Simulation summary

Calculations on CuNbSe2 (space group P63mc) with r2SCAN meta-GGA yield a unit-cell volume of 150.8 Å³, a number of atoms in the cell of 8 and a volume per atom of 18.85 Å³.
With r2SCAN+U, we obtain for Mg4MnTiO8 (space group P2/m) a unit-cell volume (14 atoms) of 148.3 Å³.
Calculations on TiO2-II (space group Pbcn) with r2SCAN meta-GGA yield a unit-cell volume of 122.6 Å³, a number of atoms in the cell of 12 and a volume per atom of 10.22 Å³.
With DFT (PBEsol), we obtain for UAsS (space group I4/mmm) a unit-cell volume (12 atoms) of 228.7 Å³.
Calculations on LaSe2 (space group P21/c) with MACE-MPA-0 (machine-learned potential) yield a unit-cell volume of 314.3 Å³, a number of atoms in the cell of 12 and a volume per atom of 26.19 Å³.
Calculations on PdPt9Sb2 (space group P4/mmm) with r2SCAN meta-GGA yield a unit-cell volume of 193.8 Å³ and a number of formula units Z of 1.
With r2SCAN+rVV10, we obtain for NaCdAs (space group P63mc) a unit-cell volume (Z = 2) of 130.7 Å³.
With r2SCAN meta-GGA, we obtain for Ba4MgTe5 (space group I4/mmm) a unit-cell volume (Z = 2) of 822.1 Å³.
Calculations on Ca3Mg2Fe(CO3)6 (space group P-1) with r2SCAN+U yield a unit-cell volume of 322.5 Å³, a number of atoms in the cell of 30 and a volume per atom of 10.75 Å³.
With DFT (PBEsol), we obtain for La3GeN3O2 (space group Fmm2) a unit-cell volume (Z = 8) of 1037 Å³ and a volume per atom of 14.40 Å³.
Calculations on α-CuInSe2 with AM05 yield a unit-cell volume (Z = 4) of 399.2 Å³.
Calculations on Cd3Te2S (space group Imm2) with r2SCAN+rVV10 yield a unit-cell volume (Z = 2) of 373.2 Å³.
Calculations on MnCr2O2F4 (space group P42/mnm) with r2SCAN+U+rVV10 yield a unit-cell volume of 200.7 Å³ and a number of formula units Z of 2.
With PBE+D3, we obtain for Cs2BaPbI6 (space group P4/mmm) a unit-cell volume of 553.5 Å³ and a number of atoms in the cell of 10.
With HSE12s, we obtain for IrSn2 (space group Fm-3m) a unit-cell volume (Z = 4) of 253.6 Å³ and a volume per atom of 21.14 Å³.
Calculations on Lu3ScTi2Co6 (space group Cm) with r2SCAN meta-GGA (remark: doubtful) yield a unit-cell volume (Z = 2) of 377.3 Å³.